DFT results

NiO (P63/mmc) by r2SCAN+U => maximal altermagnetic spin-splitting energy 0.15 eV, mean altermagnetic band splitting 0.020 eV, stabilization energy of the best altermagnetic state over the best non-altermagnetic state 11.2 meV per magnetic atom
AgSc₂O₂(PO₄) (P-1) by r2SCAN+rVV10 => formation enthalpy -2.83 eV per atom
ScInAl₂N₄ (C2/m) by DD-PBE0 => calculated lowest direct bandgap 3.087 eV
Cd2Ge2As3P (C2), holes by r2SCAN+SOC (remark: The undoped crystal's own electrons and holes change the coefficient by 10 μV/K or more up to 10¹⁸ per cm³ at 600 K and up to 10¹⁹ at 900 K, and the second set's often at heavier doping and lower temperature too. Those values hang on the gap, and on giving electrons and holes the same relaxation time. r2SCAN usually makes a gap too narrow. HSE06 gives these bands a gap of 0.83 eV) => Seebeck coefficient α for a doping density of 1e+18/cm³ at 300 K 329 uV/K, Seebeck coefficient α for a doping density of 1e+19/cm³ at 300 K 175 uV/K, Seebeck coefficient α for a doping density of 1e+20/cm³ at 300 K 95 uV/K, Seebeck coefficient α for a doping density of 1e+21/cm³ at 300 K 41 uV/K
Y₂LuAlO (P4/mmm) by MS0 => V/N 20.6 Å^3/atom
Y2GaInN4 (Cmmm), on the lattice of Y2ScInN4 by HSE06 => calculated lowest direct bandgap 0.868 eV
chalcopyrite ZnGeAs2 (I-42d), at 600 K by r²SCAN => heat-carrier mean free path (median) 96 nm, median heat-carrier speed 2.6 km/s, median heat-carrier lifetime 31 ps
KTa₂Co₂BiSb₂ (P3m1) by r²SCAN => bulk modulus K 68 GPa
Ag₂TlNbO₄ (I-42m), in the Na₂TlNbO₄ lattice by HSE06 => calculated lowest direct bandgap 3.561 eV
half-Heusler MnIrSb (F-43m) by r²SCAN => interband part of Im ε(ω) at a photon energy of 3 eV 14, interband part of Im ε(ω) at a photon energy of 5 eV 8.0
La₂Pd₂O₇ (Fd-3m) by r²SCAN => phonon free energy at 50 K 62 meV atom⁻¹, phonon free energy at 100 K 60 meV atom⁻¹, phonon free energy at 200 K 51 meV atom⁻¹, phonon free energy at 298 K 34 meV atom⁻¹, phonon free energy at 600 K -56 meV atom⁻¹, phonon free energy at 1000 K -231 meV atom⁻¹
Sr2Pd3O8 (R-3m) by r2SCAN+SOC (remark: The undoped crystal's own electrons and holes change the coefficient by 10 μV/K or more up to 10¹⁸ per cm³ at 600 K and up to 10¹⁹ at 900 K, and the second set's often at heavier doping and lower temperature too. Those values, of which some even have their sign reversed, hang on the gap, and on giving electrons and holes the same relaxation time. r2SCAN usually makes a gap too narrow. HSE06 gives these bands a gap of 2.35 eV) => undoped a-axis Seebeck coefficient at 600 K -253 uV/K, undoped a-axis Seebeck coefficient at 900 K -184 uV/K, undoped thermopower at 600 K with ∇T along c 29 uV/K, undoped thermopower at 900 K with ∇T along c -19 uV/K
GdTa7O19 (P-6c2) by r²SCAN => effective density of states in the valence band at 300 K 8.4e+20 per cm³, separation of the two highest valence bands in the VBM spin channel 0.00 eV, energy spacing ΔE between the α- and β-spin valence-band tops 0.00 eV
Nd₂Br₃ (C2/m) by r2SCAN+rVV10 shifted to the HSE06 gap (remark: 4f levels left out) => calculated energy difference ΔE (absorption onset minus band gap) 0.19 eV, direct-transition absorption onset at α = 10 × 10⁴ cm⁻¹ 1.34 eV, absorption coefficient at 589 nm from direct transitions 29 per μm, ideal PCE at 0.5 μm absorber thickness (direct transitions only) 24.6 %
ScAsS (P4/nmm) by r²SCAN => interband part of Im ε(ω) at a photon energy of 3 eV 9.8, interband part of Im ε(ω) at a photon energy of 5 eV 9.6
RbErS₂(10-14)/MgS(100) by r2SCAN+rVV10 => work of separation W_sep 0.47 J/m^2, shortest film–substrate distance 2.57 Å, interface dipole potential -0.44 eV